DFT results

Formula; Symmetry; Case; lab value; Theory; Result
monoclinic Cu2CdSiS2Te2; C2; +1% axial strain in the [001] direction; -; PET-OMat-S (machine-learned potential); lowest optical-branch frequency at the BZ center (negative for an imaginary mode) 49.12 1/cm
orthorhombic SnS2; Pna2_1; -; SnS2 (P-3m1): electronic permittivity 5.7 (along c, infrared reflectivity), refractive index 2.16 (at 589 nm, least principal value); PBEsol; "lowest optical-branch frequency at the BZ center (negative for an imaginary mode) 40.52 1/cm; relative permittivity ε_r (electronic contribution, averaged over directions) 6.106; directionally averaged long-wavelength refractive index 2.471"
Hf4InPC2; P-6m2; -; -; PBEsol; lowest optical-branch frequency at the BZ center (negative for an imaginary mode) 66.71 1/cm
monoclinic NaBiO2; C2/c; -; -; r2SCAN; lowest optical-branch frequency at the BZ center (negative for an imaginary mode) 75.73 1/cm
trigonal Co2BiO6; P-31m; -; -; PET-OMat-S (machine-learned potential); lowest optical-branch frequency at the BZ center (negative for an imaginary mode) 124.3 1/cm
trigonal MgZn5S4Se2; P3m1; -; -; optPBE-vdW; lowest optical-branch frequency at the BZ center (negative for an imaginary mode) 38.44 1/cm
tetragonal In4BiSb3; I4mm; -; -; rVV10; lowest optical-branch frequency at the BZ center (negative for an imaginary mode) 28.48 1/cm
In4AlAs3Sb2; R3m; +1.5% biaxial strain in the (0001) plane, other dimensions held; -; MACE-MPA-0 (machine-learned potential); lowest optical-branch frequency at the BZ center (negative for an imaginary mode) 27.17 1/cm
tetragonal V8Ir; I4/mmm; -; -; r2SCAN; lowest optical-branch frequency at the BZ center (negative for an imaginary mode) 130.6 1/cm
Fe3PbGe2; P-6m2; on the lattice of Fe3Sn2Pb; -; HSE06; lowest optical-branch frequency at the BZ center (negative for an imaginary mode) 71.05 1/cm
tetragonal ordered BaSe0.8Te0.2; I4/m; -; -; HSE06; lowest optical-branch frequency at the BZ center (negative for an imaginary mode) 55.09 1/cm
ZrSb2; I4/mcm; -; -; HSE06; lowest optical-branch frequency at the BZ center (negative for an imaginary mode) 53.11 1/cm